Computed values

Task: estimate the r2SCAN+rVV10 result for ZrF4·3H2O (P-1).
Answer: electron band mass 14.00 mₑ